Simulation summary

According to LDA, BaCaZr2O6 [P4/mmm] has a unit cell volume of 138.3 Å³ and a number of formula units Z of 1.
At the PBE level, CaB2SnO6 [R-3] shows a unit cell volume (hexagonal axes) of 341.1 Å³ and a number of formula units Z of 3.